{"formula": "Mg3La3Pd2In", "sg": "P-62m", "xc": "HSE06 hybrid DFT", "mean density of states in a window of roughly ±0.2 eV centred on EF [states/eV per atom]": 0.512}
{"formula": "lanthanum iron oxide perovskite", "sg": "Pnma", "xc": "r2SCAN meta-GGA", "elastic shear modulus [GPa]": 81, "tensile modulus [GPa]": 211, "measured": "Young's modulus = 213 GPa (ceramic)"}
{"formula": "Rb2PdBi2", "sg": "Cmcm", "xc": "r²SCAN+rVV10", "hole effective mass along c [m₀]": 0.79, "effective mass of holes in the a direction [m₀]": 1.5, "m*h,b [m₀]": 2.2}
{"formula": "FeVTe3", "sg": "P2_1/m", "xc": "r²SCAN+rVV10", "volume per atom [Å^3/atom]": 26}
{"formula": "NiPdPuO6", "sg": "P-31c", "xc": "HSE06 hybrid DFT", "calculated smallest direct gap [eV]": 2.12}
{"formula": "vanadium tribromide", "sg": "P-1", "case": "at 600 K", "xc": "r²SCAN+U+rVV10", "ω at 50% κph accumulation [1/cm]": 37, "ω at 90% κph accumulation [1/cm]": 101}
{"formula": "K3Np2PuSe6", "sg": "C2/m", "xc": "r²SCAN+rVV10", "ΔE_hull [meV per atom]": 0.0, "E_coh per atom [eV per atom]": 4.53, "D_calc [g/cm^3]": 6.00, "SOC-corrected formation energy [eV per atom]": -1.780}
{"formula": "Ga3AlP4", "sg": "I-42m", "case": "Al vacancy", "xc": "r²SCAN with HSE06 band edges", "remark": "further charges may be stable", "transition level ε(3+/+) measured from the VBM [eV]": 0.53, "transition level ε(3+/+) measured down from the CBM [eV]": 1.76, "transition level ε(+/2−) measured from the VBM [eV]": 1.05, "transition level ε(+/2−) measured down from the CBM [eV]": 1.24, "transition level ε(2−/3−) measured from the VBM [eV]": 1.54, "transition level ε(2−/3−) measured down from the CBM [eV]": 0.74}
{"formula": "hafnium monosilicide", "sg": "Fm-3m", "xc": "PET-OMAD-S (machine-learned potential)", "ΘD (elastic) [K]": 287.9}
{"formula": "Sr7Au3", "sg": "P6_3mc", "xc": "r2SCAN meta-GGA", "ε1 at 633 nm": -9.3, "imaginary part of the dielectric function at 633 nm": 9.8}
{"formula": "MgAgZn", "sg": "I4mm", "case": "on the lattice of MgRhZn", "xc": "SCAN+rVV10", "mean density of states in a window of roughly ±0.2 eV centred on EF [states/eV per atom]": 0.217, "average band velocity magnitude at EF [10⁵ m/s]": 11.62}
{"formula": "amorphous Hf92Te8 oxide", "xc": "r²SCAN with HSE06's shift", "remark": "a learned potential made the glass", "calculated band gap energy by the Tauc method [eV]": 4.492, "refractive index at 633 nm": 2.110}
{"formula": "LiBH4", "sg": "Ama2", "case": "neutral Cu interstitial, 48-atom cell", "xc": "r2SCAN meta-GGA", "remark": "doubtful", "net spin magnetic moment per cell [μ_B]": 1}
{"formula": "K2Al2Sb2O7", "sg": "P-3m1", "xc": "HSE06 hybrid DFT", "calculated smallest direct gap [eV]": 4.77}
{"formula": "RaSbO2At", "sg": "Cmcm", "xc": "r²SCAN+rVV10", "EFG Vzz (Ra) [×10²¹ V/m²]": -10.3, "Ra-site field-gradient asymmetry parameter": 0.59, "EFG Vzz (Sb) [×10²¹ V/m²]": -25.9, "Sb-site field-gradient asymmetry parameter": 0.33, "unsigned quadrupole coupling constant (QCC) of Sb [MHz]": 340, "highest pure quadrupole resonance frequency of antimony [MHz]": 99.8}
{"formula": "Fe5Pt3", "sg": "P4/mmm", "xc": "r2SCAN meta-GGA", "magnetic moment per atom [μB per atom]": 2.0}
{"formula": "VPt(101) surface", "sg": "P4/mmm", "case": "15.4 Å film", "xc": "DFT (PBEsol)", "work function Φ [eV]": 5.1}
{"formula": "CoPd6Ag", "sg": "P4/mmm", "xc": "r2SCAN meta-GGA", "cobalt 3d density of states at the Fermi energy per eV per cobalt atom": 0.69, "palladium 4d density of states at the Fermi energy per eV per palladium atom": 1.08, "silver 4d density of states at the Fermi energy per eV per silver atom": 0.090}
{"formula": "Sn5PSe4", "sg": "I4/mmm", "xc": "r²SCAN+rVV10", "DOS(EF) [per eV per atom]": 0.27}
{"formula": "Ca4Nb2O9", "sg": "P2_1/c", "xc": "r2SCAN meta-GGA", "average net Bader charge per Ca atom [e]": 1.60, "average net Bader charge per Nb atom [e]": 2.83, "average net Bader charge per O atom [e]": -1.34}
{"formula": "Al5Si", "sg": "Cmmm", "xc": "r2SCAN meta-GGA", "reflectance (λ = 450 nm) [%]": 90, "reflectance (λ = 550 nm) [%]": 88, "reflectance (λ = 633 nm) [%]": 85, "reflectance (λ = 650 nm) [%]": 83}
{"formula": "Rb3In2Sb3", "sg": "Cmcm", "xc": "r²SCAN+rVV10", "ΔEf [eV per atom]": -0.5}
{"formula": "LiBe11NbO13", "sg": "P3m1", "xc": "r2SCAN meta-GGA", "magnetic moment per atom [μB per atom]": 0.0}
{"formula": "Te2O2I7Br", "sg": "P1", "xc": "DFT-LDA", "calculated minimum direct energy gap [eV]": 1.383}
{"formula": "PtTeS on HfSSe", "xc": "HSE06 with r²SCAN's spin-orbit shift", "calculated band gap of HfSSe [eV]": 1.41, "calculated band gap of PtTeS [eV]": 1.23}
{"formula": "scheelite-type PbWO4", "sg": "I41/a", "case": "(101) surface", "xc": "r2SCAN meta-GGA", "specific surface energy [J m⁻²]": 0.3}
{"formula": "Ca3HgN", "sg": "Pm-3m", "xc": "DFT (PBEsol)", "bulk modulus B [GPa]": 53}
{"formula": "NaLiGe2Br6", "sg": "C2/c", "xc": "r²SCAN+rVV10", "ΔEf [eV per atom]": -1.0}
{"formula": "C15H10Cl3NO2", "sg": "P-1", "xc": "r²SCAN+rVV10", "volume per atom [Å^3/atom]": 11}
{"formula": "FeCo (110)/Ta2C (0001) stack", "xc": "r²SCAN+rVV10", "work of separation [J m⁻²]": 5.37, "closest atomic contact across the interface [Å]": 2.48, "contact potential difference V_CPD [eV]": 0.152}
{"formula": "Y3Mg4Pt4", "sg": "Immm", "xc": "r2SCAN meta-GGA", "volume per atom [Å^3/atom]": 21}
{"formula": "Rb2AgVTe4(011) surface", "sg": "Fddd", "xc": "r²SCAN+rVV10", "specific surface energy [J m⁻²]": 0.2}